Computed values

We ran DFT-r2SCAN on Cu4CrSe4 in No. 121 and found that its mass density is 5.91 g/cm3, its energy relative to competing phases is 89 meV atom⁻¹, its atomization energy per atom is 3.53 eV atom⁻¹ and its density of states at the Fermi level is 0.32 per eV per atom.